La2Pd3AuSn4 (No. 115) / r²SCAN / states at the Fermi level: 0.45 per eV per atom
Ba2In7Ga (No. 115) / r²SCAN / resistivity times mean free path along worst axis: 48.9 ×10⁻¹⁶ Ω m²